SrCa2Se3 (P-3m1), Ca vacancy, in the growth that favours it most; r2SCAN+rVV10 with HSE06 band edges; ΔH<sub>f</sub> (E<sub>F</sub> = E<sub>VBM</sub> + E<sub>g</sub>/2): 1.02 eV
tetragonal Sc<sub>2</sub>RuC<sub>2</sub> (P4/mbm); r2SCAN meta-GGA; mean ε2 over 800–2500 nm (interband only, no Drude term): 22